Simulation summary

[r2SCAN] CuNiO2 (space group C2/m) (remark: doubtful): unit cell volume (8 atoms) = 76.27 Å³, volume per atom = 9.533 Å³
[r2SCAN] CoBe2 (space group Cmcm): unit-cell volume = 99.12 Å³, number of atoms in the cell = 12